AM05 predicts that Ni4TiSi3 in R3 has a unit-cell volume (hexagonal axes) of 279.7 Å³, a number of formula units Z of 3 and a volume per atom of 11.66 Å³.
BEEF-vdW predicts that InAl2AsSb2 in P3m1 has a unit-cell volume (6 atoms) of 181.9 Å³.
SevenNet-l3i5+D3(BJ) (machine-learned potential) gives C2H6Cd in P21/c a unit-cell volume (36 atoms) of 388.9 Å³.
r²SCAN predicts that Sr2PbO4 (strontium orthoplumbate) in Pbam has a unit-cell volume (Z = 2) of 219.5 Å³ and a volume per atom of 15.68 Å³.
GGA-PBEsol predicts that Ni12In2AlGa in I4/mmm has a unit-cell volume of 375.1 Å³ and a number of formula units Z of 2.
r²SCAN predicts that HfNbW2C4 in Pmm2 has a unit-cell volume (Z = 1) of 88.18 Å³ and a volume per atom of 11.02 Å³.
MACE-MPA-0 (a learned potential that was trained on PBE), at its own relaxed structure and not DFT's predicts that L21 Pd2TiIn has a unit-cell volume of 270.1 Å³ and a number of formula units Z of 4.
r²SCAN predicts that Cs2CdSbH in P21/m has a unit-cell volume of 389.8 Å³ and a number of atoms in the cell of 10.
r²SCAN+U predicts that VWO4 in Pc has a unit-cell volume (12 atoms) of 147.7 Å³ and a volume per atom of 12.31 Å³.
rVV10 predicts that AgScS2 in I-42d has a unit-cell volume (16 atoms) of 393.2 Å³.
r²SCAN+rVV10 gives BaPtGaSn2 in I4mm a unit-cell volume of 249.0 Å³, a number of formula units Z of 2 and a volume per atom of 24.90 Å³.
r²SCAN+rVV10 predicts that CuAlS2 in Pna21 has a unit-cell volume (16 atoms) of 291.5 Å³ and a volume per atom of 18.22 Å³.
r²SCAN predicts that Sb2(TeO6)(SO4)2 in R-3 has a unit-cell volume (hexagonal axes, Z = 3) of 706.2 Å³ and a volume per atom of 12.39 Å³.
GGA-PBEsol predicts that TiV2C2 in R-3m has a unit-cell volume (hexagonal axes, Z = 3) of 155.2 Å³ and a volume per atom of 10.35 Å³.
optB86b-vdW predicts that TlGaS2 in I4/mcm has a unit-cell volume (16 atoms) of 377.1 Å³.
MACE-MPA-0+D3(BJ) (machine-learned potential) predicts that GaAl2N3 in P3m1 has a unit-cell volume (6 atoms) of 64.59 Å³.